{"compound": "SrGeN2", "space_group": "P21/c", "method": "PET-MAD-S 1.6 (machine-learned potential)", "conventional cell volume (16 atoms) [Å³]": 243.5}
{"compound": "YPd", "space_group": "Cmcm, #63", "method": "r2SCAN", "cell volume V (8 atoms) [Å³]": 179.0, "volume per atom [Å³]": 22.38}
{"compound": "C₁₂Cl₈N₄Se₂", "space_group": "C2/m, #12", "method": "r²SCAN+D4", "unit cell volume (52 atoms) [Å³]": 907.0}
{"compound": "Cu₂CdGeSeS₃", "space_group": "P1, #1", "method": "PBEsol", "cell volume [Å³]": 161.8, "number of atoms in the cell": 8}